Simulation summary

- NbV2Al2 (C2/m): r2SCAN absorption of a small sphere in water (400 to 700 nm) 12 μm²/μm³, absorption of a small sphere in water (700 to 1350 nm) 4.5 μm²/μm³
- NbNiRh2 (P4/mmm): r2SCAN absorption of a small sphere in water (400 to 700 nm) 6.3 μm²/μm³, absorption of a small sphere in water (700 to 1350 nm) 2.1 μm²/μm³
- Co2Ir3 (R-3m): r2SCAN absorption of a small sphere in water (400 to 700 nm) 9.6 μm²/μm³, absorption of a small sphere in water (700 to 1350 nm) 1.9 μm²/μm³
- Ta2MoSe6 (C2/m, No. 12): r2SCAN+rVV10 absorption of a small sphere in water (400 to 700 nm) 11 μm²/μm³, absorption of a small sphere in water (700 to 1350 nm) 5.6 μm²/μm³
- Sr2ZrPt4Sn3 (P-4m2, No. 115): r2SCAN absorption of a small sphere in water (400 to 700 nm) 19 μm²/μm³, absorption of a small sphere in water (700 to 1350 nm) 8.0 μm²/μm³
- Ca6CuZn5 (Cmmm): r2SCAN absorption of a small sphere in water (400 to 700 nm) 35 μm²/μm³, absorption of a small sphere in water (700 to 1350 nm) 4.9 μm²/μm³
- LaAuGe (P63mc, No. 186): r2SCAN absorption of a small sphere in water (400 to 700 nm) 16 μm²/μm³, absorption of a small sphere in water (700 to 1350 nm) 3.3 μm²/μm³
- Mg2ZrZn9 (R-3m, No. 166): r2SCAN absorption of a small sphere in water (400 to 700 nm) 9.1 μm²/μm³, absorption of a small sphere in water (700 to 1350 nm) 3.9 μm²/μm³